{"formula": "Al5Ga3P4As4", "sg": "Cm", "xc": "HSE", "computed band-gap energy [eV]": 1.09}
{"formula": "Na3Ho3TeS8", "sg": "R-3m", "xc": "HSE", "remark": "4f levels left out", "computed band-gap energy [eV]": 2.44}
{"formula": "CuMg2GaS4", "sg": "Pmn21", "xc": "DD-RSH-CAM with spin-orbit coupling", "computed band-gap energy [eV]": 4.06}
{"formula": "RbNaO", "sg": "P4/nmm", "xc": "HSE", "computed band-gap energy [eV]": 3.68}
{"formula": "zinc telluride (ZnTe)", "sg": "P3m1", "xc": "PBE0+SOC", "computed band-gap energy [eV]": 2.71, "experiment": "ZnTe (F-43m): band gap 2.26 eV (298 K)"}
{"formula": "BaPr2Ti3O10", "sg": "Cmcm", "xc": "HSE", "remark": "4f levels left out", "computed band-gap energy [eV]": 3.52}
{"formula": "Rb2SnSi3O9", "sg": "P63/m", "xc": "HSE", "computed band-gap energy [eV]": 5.91}
{"formula": "Cd2Re2O7", "sg": "Fd-3m", "xc": "r²SCAN", "computed band-gap energy [eV]": 0.00, "experiment": "band gap 0 eV (pyrochlore, a metal, no gap)"}
{"formula": "Rb2KThF8", "sg": "I-4m2", "xc": "HSE", "computed band-gap energy [eV]": 0.37}
{"formula": "lead dioxide (PbO2)", "sg": "I41/amd", "case": "+2% biaxial strain in the (100) plane", "xc": "WC", "computed band-gap energy [eV]": 0.00, "experiment": "unstrained PbO2 (β, P42/mnm): optical gap 1.7 eV"}
{"formula": "Co4N", "sg": "Pm-3m", "case": "-3% biaxial strain in the (111) plane", "xc": "AM05", "computed band-gap energy [eV]": 0.00}
{"formula": "copper(II) tantalate (CuTa2O6)", "sg": "C2/m", "xc": "HSE", "computed band-gap energy [eV]": 3.72, "experiment": "CuTa2O6 (phase not stated): band gap 2.4 eV"}
{"formula": "KAgMnCl4", "sg": "P21/m", "xc": "HSE", "computed band-gap energy [eV]": 4.46}
{"formula": "InGeTe", "sg": "R-3m", "xc": "HSE06 with spin-orbit coupling", "computed band-gap energy [eV]": 0.00}
{"formula": "Ca2IrO4", "sg": "Pbca", "xc": "HSE", "computed band-gap energy [eV]": 1.41}
{"formula": "Sc6RhIn3", "sg": "P21/m", "xc": "r²SCAN", "computed band-gap energy [eV]": 0.00}
{"formula": "C12H11NO6", "sg": "P-1", "xc": "HSE", "computed band-gap energy [eV]": 3.16}
{"formula": "Ba2InGaO5", "sg": "Cm", "case": "-0.5% biaxial strain in the (001) plane", "xc": "SG4", "computed band-gap energy [eV]": 1.97}
{"formula": "Y2Sc2CBr4Cl", "sg": "C2/m", "xc": "HSE", "computed band-gap energy [eV]": 0.00}
{"formula": "CsLiGeF6", "sg": "P312", "case": "+3% biaxial strain in the (0001) plane", "xc": "HSE", "computed band-gap energy [eV]": 8.42}
{"formula": "MgAg4Ga", "sg": "P4/mmm", "xc": "r²SCAN", "computed band-gap energy [eV]": 0.00}
{"formula": "Ba2LaNbO6", "sg": "R-3", "case": "+1.6% biaxial strain in the (0001) plane, other dimensions held", "xc": "HISS+SOC", "computed band-gap energy [eV]": 5.27}
{"formula": "Cs2KVCl6", "sg": "Fm-3m", "xc": "PBEsol+SOC", "computed band-gap energy [eV]": 0.00}
{"formula": "3R-silver gallium oxide", "xc": "GW (G0W0 from r2SCAN)", "computed band-gap energy [eV]": 2.13, "experiment": "band gap 2.38 eV (α, delafossite)"}